| formula | space group | theory | result |
|---|---|---|---|
| Li2NiSn2 | I4/mmm | r2SCAN | unit-cell volume 168.2 Å³; number of atoms in the cell 10 |
| InFBrI | R3m | rVV10 | unit-cell volume (hexagonal axes) 305.7 Å³; number of formula units Z 3 |
| PrH3 | Pmmn | r2SCAN | volume of the unit cell (8 atoms) 84.64 Å³ |
| Ti4Ni7AgAl4 | P-43m | EAM (force field) | cell volume 231.3 Å³; number of formula units Z 1 |